Computed values

crystal & space group & method & remark & result \\
\hline
Pd$_{8}$Mg$_{2}$P & P4/mmm, No. 123 & DFT (r2SCAN) & - & conventional cell volume (Z = 1) 166.4 Å³ \\
K3NdAs2S8 & C2/c & r2SCAN+rVV10 & - & conventional cell volume 1522 Å³; number of atoms in the cell 56 \\
RhSr$_{2}$BaBO$_{2}$N & P4/nmm, No. 129 & r2SCAN+rVV10 & - & conventional cell volume 265.3 Å³; number of formula units Z 2; volume per atom 16.58 Å³ \\
Sc$_{2}$GdCs$_{3}$O$_{6}$ & C2/m, No. 12 & DFT (r2SCAN) & - & conventional cell volume (24 atoms) 409.9 Å³ \\
Ta$_{2}$SrBaO$_{6}$ & P4/mmm, No. 123 & DFT (PBEsol) & - & conventional cell volume (10 atoms) 132.6 Å³ \\
AuHf$_{2}$C & P6$_{3}$/mmc, No. 194 & DFT (r2SCAN) & - & conventional cell volume 131.0 Å³; number of formula units Z 2 \\
AlAgSr & P$\bar{6}$2m, No. 189 & PET-MAD-S 1.6 (machine-learned potential) & - & conventional cell volume (Z = 3) 225.7 Å³; volume per atom 25.08 Å³ \\
SnGaAl$_{3}$As$_{2}$Se & Cm, No. 8 & DFT (PBEsol) & - & conventional cell volume (Z = 2) 395.2 Å³ \\
Mg3ZnSiGeO8 & P3m1 & MACE-MPA-0+D3(BJ) (machine-learned potential) & - & conventional cell volume 152.3 Å³; number of formula units Z 1; volume per atom 10.88 Å³ \\
CoSe & F$\bar{4}$3m, No. 216 & DFT (r2SCAN) & - & conventional cell volume (Z = 4) 168.2 Å³; volume per atom 21.03 Å³ \\
HfTa$_{2}$Ge$_{3}$C$_{6}$ & P3m1, No. 156 & MACE-MPA-0 (machine-learned potential) & - & conventional cell volume (Z = 1) 160.3 Å³; volume per atom 13.36 Å³ \\
CdI2-type VI$_{2}$ & P$\bar{3}$m1, No. 164 & r2SCAN+U+rVV10 & - & conventional cell volume (3 atoms) 97.74 Å³ \\
chalcopyrite AlCuTe$_{2}$ & - & DFT (PBEsol) & - & conventional cell volume 430.5 Å³; number of formula units Z 4; volume per atom 26.91 Å³ \\
Al$_{3}$CoTi$_{2}$ & R$\bar{3}$m, No. 166 & EAM (force field) & doubtful: it relaxed to a cell whose proportions differ from the given one's by over 8% & conventional cell volume (hexagonal axes) 287.7 Å³; number of atoms in the cell 18 \\
Bi$_{4}$AuPd & P2$_{1}$/c, No. 14 & DFT (r2SCAN) & - & conventional cell volume (Z = 2) 324.6 Å³ \\
Y2C3N6 & C2/m & DFT (r2SCAN) & - & conventional cell volume (22 atoms) 280.4 Å³ \\
VOF$_{3}$ & Cm, No. 8 & r2SCAN+rVV10 & - & conventional cell volume 484.4 Å³; number of formula units Z 8 \\
CuSr$_{2}$O$_{2}$Cl$_{2}$ & I4/mmm, No. 139 & PET-OMat-S (machine-learned potential) & - & conventional cell volume (14 atoms) 256.2 Å³ \\
NbSi$_{5}$C$_{6}$ & P3m1, No. 156 & DFT (r2SCAN) & - & conventional cell volume (Z = 1) 131.8 Å³ \\
Au7InGa3Rh3O14 & R3 & DFT (r2SCAN) & - & conventional cell volume (hexagonal axes) 1063 Å³; number of formula units Z 3 \\
HgBe$_{2}$Se$_{3}$ & Cc, No. 9 & PET-OMAD-S+D3(BJ) (machine-learned potential) & - & conventional cell volume 465.0 Å³; number of formula units Z 4 \\
Bi$_{2}$HoO$_{4}$I & P4/mmm, No. 123 & MACE-MPA-0 (machine-learned potential) & - & conventional cell volume (8 atoms) 149.0 Å³; volume per atom 18.62 Å³ \\
Al$_{3}$Mo$_{4}$W & I4/mcm, No. 140 & DFT (r2SCAN) & - & conventional cell volume (32 atoms) 490.2 Å³ \\
AuPt$_{3}$Fe$_{4}$ & I4/mmm, No. 139 & DFT (r2SCAN) & - & conventional cell volume 226.6 Å³; number of atoms in the cell 16; volume per atom 14.16 Å³ \\